Calculated properties

Calculations on cubic ordered Ba0.5Ca0.5Pt2 in F-43m with r²SCAN yield a field gradient Vzz (Ba) of 0.00 ×10²¹ V/m² and a field gradient Vzz (Ca) of 0.00 ×10²¹ V/m².

Calculations on tetragonal BaIrPb in P4/nmm (at 8 GPa) with LDA yield a density of states within about 0.2 eV of the Fermi level of 0.680 states/eV per atom.

With r²SCAN, we obtain for tetragonal Nb3Au2 in I4/mmm a density of 12.63 g/cm³, an energy above competing phases of -33 meV/atom, a cohesive energy of 5.42 eV/atom and a states at Fermi level of 0.68 per eV per atom.

With r2SCAN+rVV10, we obtain for face-centered cubic Ag(111)/hexagonal CdSe(0001)A (remark: this method failed a lab check: work of separation) a work of separation of 0.84 J/m².

With r2SCAN + SOC, we obtain for bixbyite-type chromium(III) oxide a spin magnetisation of 1.39 T.

With r²SCAN, we obtain for orthorhombic RbNa2Pu2O7 in Cmcm an effective density of valence states at 300 K of 3e+20 per cm³, a distance to the next valence band of its spin of 0.00 eV and a distance to the valence top of the other spin of 1.12 eV.

With HSE, we obtain for monoclinic tungsten dioxide in P21/c a calculated least direct gap of 0.36 eV.

Calculations on monoclinic RbCuRuCl6 in C2 with r2SCAN+rVV10 yield an electron mass (along [101]) of 12 m_e, an electron mass (at 7° from [10−1]) of 23 m_e and an electron mass (along b) of 26 m_e.